At the DFT-PBEsol level, YScIn2N4 [Cm] shows a cell volume V (16 atoms) of 202.8 Å³.

According to DFT-r2SCAN, Au₄ZrSc₅ [#123] has a cell volume V (Z = 1) of 202.7 Å³ and a volume per atom of 20.27 Å³.

According to DFT-r2SCAN, Nb₅HfC₆ [#12] has a cell volume V (24 atoms) of 274.3 Å³.

According to DFT-r2SCAN, Ta₂MgBa₃O₉ [#164] has a cell volume V of 205.5 Å³, a number of atoms in the cell of 15 and a volume per atom of 13.70 Å³.

At the DFT-r2SCAN level, Ga₂Sr₅Ge [#140] shows a cell volume V (32 atoms) of 1090 Å³.

At the SevenNet-0 (machine-learned potential) level, AgBaSi₃ [#107] shows a cell volume V of 214.9 Å³ and a number of formula units Z of 2.

According to HISS, Ca2RhPdGa [Imm2] has a cell volume V (10 atoms) of 212.7 Å³.

According to DFT-PBEsol, Al₈IrHf₂ [#123] has a cell volume V (Z = 1) of 184.1 Å³.

At the DFT-PBEsol level, TaTiSr₂O₆ [#123] shows a cell volume V (Z = 1) of 124.9 Å³ and a volume per atom of 12.49 Å³.

According to DFT-r2SCAN, Ru4SeS7 [R-3] has a cell volume V (hexagonal axes) of 1098 Å³, a number of formula units Z of 6 and a volume per atom of 15.25 Å³.

According to PET-OMAD-S (machine-learned potential), In4Ga3P7 [R3m] has a cell volume V (hexagonal axes) of 971.3 Å³ and a number of atoms in the cell of 42.

According to r2SCAN+rVV10, K2NbO3F [I4mm] has a cell volume V of 211.5 Å³ and a number of formula units Z of 2.

At the DFT-r2SCAN level, LaY2Zn6Al6 [Fmmm] shows a cell volume V of 1121 Å³ and a number of atoms in the cell of 60.

According to DFT-r2SCAN, Hf2Se [P-3m1] has a cell volume V (Z = 1) of 62.91 Å³.

According to PBE+D4, CaF2 [P4/mmm] has a cell volume V of 42.52 Å³ and a number of formula units Z of 1.

At the DFT-r2SCAN level, Ca4Pd7Ge6 [I4/mmm] shows a cell volume V (34 atoms) of 653.8 Å³.

According to DFT-PBE, TiHfLaNaO₆ [#216] has a cell volume V of 515.0 Å³, a number of formula units Z of 4 and a volume per atom of 12.87 Å³.

According to DFT-PBE, cubic ZrPbO₃ has a cell volume V (Z = 1) of 73.99 Å³.

According to mBEEF, MoTi₄HfSi₄ [#83] has a cell volume V (10 atoms) of 151.4 Å³.

According to MACE-MPA-0 (machine-learned potential), BaHfAsPO8 [Cm] has a cell volume V (Z = 2) of 385.1 Å³.

At the DFT-r2SCAN level, In₂Ni₄TiZr₃Sb₂ [#5] shows a cell volume V of 446.0 Å³ and a number of formula units Z of 2.

At the SevenNet-l3i5 (machine-learned potential) level, WCoPtNi [Pmmm] shows a cell volume V (Z = 1) of 52.75 Å³ and a volume per atom of 13.19 Å³.

According to DFT-r2SCAN, Ti₁₅O₁₄N₇ [#146] has a cell volume V (hexagonal axes, Z = 3) of 1224 Å³ and a volume per atom of 11.33 Å³.

At the DFT-r2SCAN level, Zr₅N₆ [#12] shows a cell volume V of 283.6 Å³ and a number of formula units Z of 2.

According to DFT-PBE, CdNi₇Ho₂P₃ [#119] has a cell volume V (Z = 2) of 370.2 Å³ and a volume per atom of 14.24 Å³.

According to DFT-r2SCAN, AlPtNiMn [#216] has a cell volume V (Z = 4) of 215.2 Å³.

According to DFT-PBEsol, ordered Hf₀.₅Ti₀.₅Mn₂ [#216] has a cell volume V of 310.3 Å³ and a number of atoms in the cell of 24.

According to rev-vdW-DF2, Nb₃S₂ [#139] has a cell volume V of 171.2 Å³ and a number of atoms in the cell of 10.

According to PBE+D3(BJ), BiSbSe₃ [#8] has a cell volume V of 271.9 Å³, a number of formula units Z of 2 and a volume per atom of 27.19 Å³.

According to DFT-PBEsol, Al₅Co₂ [#194] has a cell volume V of 377.2 Å³ and a number of atoms in the cell of 28.

According to SCAN, rock-salt HfC has a cell volume V (Z = 4) of 98.81 Å³.

At the DFT-PBEsol level, TiMo3 [Fm-3m] shows a cell volume V of 243.4 Å³ and a number of atoms in the cell of 16.